[r2SCAN meta-GGA] WRh₂Pt (I4/mmm): hull distance = 44 meV atom⁻¹, cohesive energy (E_coh) = 6.38 eV/atom, DOS(EF) = 0.75 per eV per atom, Sommerfeld parameter γ from the bare DOS at EF = 7.04 mJ/(mol K²), density = 16.77 g/cm³, DFT+SOC formation energy = -0.240 eV/atom
[r²SCAN+rVV10] Y₇BCl₁₂ (R3̄): hull distance = 6 meV atom⁻¹, cohesive energy (E_coh) = 4.90 eV/atom, DOS(EF) = 0.27 per eV per atom, Sommerfeld parameter γ from the bare DOS at EF = 12.6 mJ/(mol K²), density = 3.49 g/cm³
[PET-OMAD-S (machine-learned potential)] BaCaS2 (R-3m): lowest Γ-point phonon frequency excluding acoustic modes (imaginary reported as negative) = 106.0 cm-1, mean linear expansion coefficient α at room temperature = 11.06 10⁻⁶/K, linear thermal expansion coefficient perpendicular to the c axis at room temperature = 11.43 10⁻⁶/K, linear expansion coefficient α∥c at room temperature = 10.33 10⁻⁶/K, average Grüneisen parameter at room temperature = 1.173, heat capacity Cp at room temperature = 95.68 J/(mol K)
[r2SCAN meta-GGA] Mg₂Pt₃In₂ (R3̄m): hull distance = 72 meV atom⁻¹, cohesive energy (E_coh) = 4.32 eV/atom, DOS(EF) = 0.23 per eV per atom, Sommerfeld parameter γ from the bare DOS at EF = 3.85 mJ/(mol K²), density = 11.11 g/cm³, DFT+SOC formation energy = -0.675 eV/atom
[r2SCAN meta-GGA] TmPtGe (Pnma) (remark: 4f levels left out): hull distance = 0.0 meV atom⁻¹, DOS(EF) = 0.36 per eV per atom, Sommerfeld parameter γ from the bare DOS at EF = 2.58 mJ/(mol K²), density = 12.93 g/cm³, DFT+SOC formation energy = -1.224 eV/atom
[r2SCAN meta-GGA] Ti5Sn3O (P63/mcm): hull distance = 13 meV atom⁻¹, cohesive energy (E_coh) = 4.93 eV/atom, DOS(EF) = 0.61 per eV per atom, Sommerfeld parameter γ from the bare DOS at EF = 12.96 mJ/(mol K²), density = 6.78 g/cm³, DFT+SOC formation energy = -0.921 eV/atom
[r2SCAN meta-GGA] ZrTi₂AuO (P4/mmm): hull distance = 31 meV atom⁻¹, cohesive energy (E_coh) = 5.66 eV/atom, DOS(EF) = 0.40 per eV per atom, Sommerfeld parameter γ from the bare DOS at EF = 4.75 mJ/(mol K²), density = 8.70 g/cm³, DFT+SOC formation energy = -1.421 eV/atom
[PBEsol+DMFT] Y2ZnFe3 (R-3m): Sommerfeld coefficient γ = 72.72 mJ/(mol K²)
[PBEsol+DMFT] TiAgAl₃ (P3m1): Sommerfeld coefficient γ = 8.715 mJ/(mol K²)
[r2SCAN meta-GGA] FePt₉Al₂ (P4/mmm): hull distance = 10 meV atom⁻¹, cohesive energy (E_coh) = 5.83 eV/atom, DOS(EF) = 0.67 per eV per atom, Sommerfeld parameter γ from the bare DOS at EF = 19.0 mJ/(mol K²), density = 17.57 g/cm³, DFT+SOC formation energy = -0.556 eV/atom
[r2SCAN meta-GGA] La₂EuB₂N₄ (Immm): hull distance = 19 meV atom⁻¹, cohesive energy (E_coh) = 6.04 eV/atom, DOS(EF) = 0.66 per eV per atom, Sommerfeld parameter γ from the bare DOS at EF = 13.86 mJ/(mol K²), density = 6.65 g/cm³
[r²SCAN+U+rVV10] FeBAs₂O₆ (C2/c): vibrational entropy S_vib at T = 50 K = 18 J/(mol K), vibrational entropy S_vib at T = 100 K = 51 J/(mol K), vibrational entropy S_vib at T = 200 K = 120 J/(mol K), vibrational entropy S_vib at T = 298 K = 181 J/(mol K), vibrational entropy S_vib at T = 600 K = 320 J/(mol K), vibrational entropy S_vib at T = 1000 K = 439 J/(mol K)